{"compound": "trigonal magnesium gallium sulfide (Mg2Ga2S5)", "space_group": "P-3m1, trigonal", "method": "r2SCAN+rVV10", "effective mass of conduction electrons within the a–b plane [mₑ]": 0.20, "m_e*[001] [mₑ]": 0.48}